Within r²SCAN+U+rVV10, hexagonal nickel monoxide (NiO) (P63/mmc) is found to have a unit-cell volume (Z = 2) of 36.60 Å³. monoclinic Sr2As (P21/c) was studied in r²SCAN+rVV10, where its unit-cell volume (Z = 4) equals 435.0 Å³. tetragonal copper(II) oxide (CuO) (P42/mmc) was studied in DFT (PBE), where its unit-cell volume equals 45.32 Å³, its number of atoms in the cell equals 4 and its volume per atom equals 11.33 Å³. cubic W2AuSe4 (Fd-3m) was studied in DFT-LDA, where its unit cell volume equals 1169 Å³, its number of formula units Z equals 8 and its volume per atom equals 20.88 Å³. Within DFT (PBE), Na2CdGe2S6 (Cc) is found to have a cell volume V (Z = 4) of 1116 Å³. monoclinic molybdenum(IV) fluoride (MoF4) (P21/c) was studied in r²SCAN+U+rVV10, where its conventional cell volume equals 129.0 Å³, its number of formula units Z equals 2 and its volume per atom equals 12.90 Å³. Within r²SCAN+rVV10, RbNiCl3 (Pm-3m) is found to have a unit cell volume of 111.2 Å³ and a number of atoms in the cell of 5. NaAgBe2F6 (C2/c) was studied in r2SCAN meta-GGA, where its unit cell volume (40 atoms) equals 465.6 Å³. Within DFT (PBEsol), MoAl5 (R32) is found to have a unit cell volume (hexagonal axes) of 273.0 Å³, a number of formula units Z of 3 and a volume per atom of 15.16 Å³. tetragonal CuGa3P2S2 (P-4m2) was studied in r2SCAN meta-GGA, where its volume of the conventional unit cell (8 atoms) equals 155.5 Å³. Ti4CoIr3As4 (P-43m) was studied in HSE06 hybrid DFT, where its unit cell volume (12 atoms) equals 194.5 Å³ and its volume per atom equals 16.21 Å³. Within HSE06 hybrid DFT, tetragonal Cd2SnGeAs4 (I-42m) is found to have a unit-cell volume of 429.2 Å³ and a number of atoms in the cell of 16. tetragonal Ca2PdIn (P4/mmm) was studied in r2SCAN meta-GGA, where its volume of the conventional unit cell (4 atoms) equals 99.12 Å³. monoclinic Pb6OS5 (C2/m) was studied in DFT (PBE), where its cell volume V (24 atoms) equals 608.9 Å³ and its volume per atom equals 25.37 Å³. Within r2SCAN meta-GGA, trigonal CdBeSSe (P3m1) is found to have a volume of the unit cell of 253.6 Å³, a number of formula units Z of 3 and a volume per atom of 21.14 Å³. tetragonal Ag2HgSnS4 (I-42m) was studied in r²SCAN+D3(BJ)-ATM, where its unit cell volume equals 390.4 Å³, its number of formula units Z equals 2 and its volume per atom equals 24.40 Å³.